Computed values

When In on Ag's site in Ag2InAlSe4 (space group I-4) (site 2a at 0 0 0) is calculated with r2SCAN+rVV10 with HSE06 band edges, the number of unpaired spins in charge state +2 is 0.00, the number of unpaired spins in charge state +1 is 1 and the number of unpaired spins in charge state 0 is 0.00.

We ran HSE12s on hexagonal IrLu (space group #194) (-1.2% [0001] uniaxial strain) and found that its DOS near EF (about ±0.2 eV) is 0.469 states/eV per atom, its mean magnitude of the group velocity on the Fermi surface is 3.877 10⁵ m/s, its ΔE vs. the undeformed cell is 0.583 meV/atom and its uniaxial normal stress (compression negative) is -0.955 GPa.

We ran r2SCAN shifted to the HSE06 gap+SOC on orthorhombic CaTl₂RbCl₅ (space group #71) and found that its direct absorption edge (α = 1 μm⁻¹) is 4.60 eV, its calculated excess of the optical onset over the energy gap is 0.01 eV, its direct absorption edge (α = 10 μm⁻¹) is 4.94 eV, its direct-transition absorption coefficient α(589 nm) is 0.00 per μm and its ideal solar cell efficiency η (thickness L = 0.5 μm, direct absorption) is 0.0 %.

We ran r2SCAN+rVV10 on perovskite GdScO₃(001) with a cubic KMnF₃(110) overlayer and found that its interfacial work of separation is 2.18 J m-2 and its shortest interatomic distance across the interface is 2.02 angstrom.

We ran DFT-r2SCAN on P3TeO9 (space group Cc) and found that its average volume per atom is 14 A^3/atom.

We ran r2SCAN+SOC on p-type carriers in orthorhombic Rb₂PdN₂O₄Cl₂ (space group #64) and found that its S (300 K, doping 1e+18 cm⁻³) is 708 μV K⁻¹, its S (300 K, doping 1e+19 cm⁻³) is 510 μV K⁻¹, its S (300 K, doping 1e+20 cm⁻³) is 311 μV K⁻¹ and its S (300 K, doping 1e+21 cm⁻³) is 111 μV K⁻¹.

When monoclinic AuAgSbTe₃ (space group #11) is calculated with r2SCAN+rVV10, the mean Bader charge on silver atoms is 0.16 e, the mean Bader charge on gold atoms is -0.24 e, the mean Bader charge on antimony atoms is 0.56 e and the mean Bader charge on tellurium atoms is -0.16 e.

We ran DFT-r2SCAN on cubic Rh₄MgY (space group #216) and found that its interband ε2 at 0.5 eV is 70, its interband ε2 at 0.75 eV is 72, its interband ε2 at 1 eV is 71, its interband ε2 at 1.25 eV is 46, its interband ε2 at 1.5 eV is 44 and its interband ε2 at 2 eV is 25.

When LaF2I (space group R-3m) (-1.5% biaxial strain in the (0001) plane) is calculated with rev-vdW-DF2, the average volume per atom is 22 A^3/atom.

We ran DFT-r2SCAN on the (11-20) surface of FeNiCuGe2 (space group P3m1) and found that its surface energy per unit area is 1.3 J m-2.

We ran r2SCAN+rVV10 on amorphous Al74P26 oxide (remark: a learned potential made the glass) and found that its density (d) is 2.915 g/cm^3, its Young's modulus of elasticity is 109.729 GPa, its cation coordination number (mean) is 4.370, its average bond length d_avg is 1.736 angstrom and its formation energy is -2.986 eV/atom.

When hexagonal Ir₃TiCa₂ (space group #194) is calculated with DFT-r2SCAN, the G is 51.4 GPa, the Young's modulus of elasticity is 138 GPa, the ν is 0.34, the theoretical density is 10.8 g/cm^3, the bulk modulus −V(∂P/∂V) is 147 GPa and the A^U is 0.87.

When tetragonal ThKCs₂At₆ (space group #123) is calculated with r2SCAN+rVV10, the μ_0M_s is 0.021 T and the degree of spin polarisation at the Fermi energy is 100 %.

When α-V2O5 (space group Pmmn) (at 300 K) is calculated with r2SCAN+rVV10, the lattice contribution to the thermal conductivity is 7.1 W m-1 K-1, the kL (no isotope scattering) is 7.1 W m-1 K-1, the lattice thermal conductivity including grain-boundary scattering (100 nm grains) is 5.3 W m-1 K-1, the thermal diffusivity due to phonons is 3.0 mm²/s, the heat capacity at constant volume (Cv) is 2.39 MJ/(m³ K) and the mode-heat-capacity-weighted average anharmonic linewidth as a percentage of frequency is 2.4. Measurements on it find a thermal conductivity of 4.4 W/(m K) (298 K).

When tetragonal PtSm₂BaO₅ (space group #127) is calculated with r2SCAN with HSE06 band edges (remark: only lower bounds), the p-type Fermi-level pinning energy relative to the valence band maximum is 0.27 eV and the EC − EF at the n-type dopability limit is 1.71 eV.

We ran DFT-HSE06 on Cu on the La site in hexagonal CuLa₃SiS₇ (space group #173) (remark: further charges may be stable) and found that its (-1/-2) level relative to the valence band maximum is 0.86 eV and its (-1/-2) level's depth below the conduction band minimum is 1.82 eV.

We ran DFT-HSE06 on tetragonal ZnFeMn₂ (space group #123) (remark: doubtful: it relaxed to a cell whose proportions differ from the given one's by over 8%; without LO-TO splitting) and found that its highest Γ-point phonon frequency is 243 cm^-1.

When rhombohedral NpBi₃Tl₃Se₈ (space group #166) is calculated with r2SCAN+rVV10, the largest local spin moment inside an integration sphere is 3.07 Bohr magnetons.

We ran DFT-r2SCAN on Ir2TaSi (space group Cmcm) and found that its g(EF) is 0.35 per eV per atom.

We ran r2SCAN+U on the (001) surface of triclinic Mo₇Ca₈Ba₈SeF₅₆ (space group #1) and found that its surface energy per unit area is 0.5 J m-2.

We ran r2SCAN+rVV10 with HSE06 band edges on Ni on W's site in WMoS4 (space group Amm2) (in the growth that favours it most) and found that its formation energy at the VBM for charge state -4 is 8.44 eV.

When the (10-11) surface of hexagonal Cu₃Pd₂Sr (space group #191) (terminated by a half layer of Pd, with Cu beneath and, on the other side, terminated by a half layer of Pd, with SrCu₂ beneath) is calculated with DFT-r2SCAN, the averaged surface energy E_surf is 1.34 J m-2 and the mean tensile surface stress τ (in-plane average) is 1.1 N/m.

When monoclinic K₂Ge₃Te₅ (space group #12) is calculated with r2SCAN+rVV10, the mean K Bader volume is 22.7 Å3, the mean Ge Bader volume is 21.5 Å3 and the mean Te Bader volume is 44.5 Å3.

We ran DFT-r2SCAN on orthorhombic Sn₆AuSr₂ (space group #38) and found that its formation energy is -0.4 eV/atom.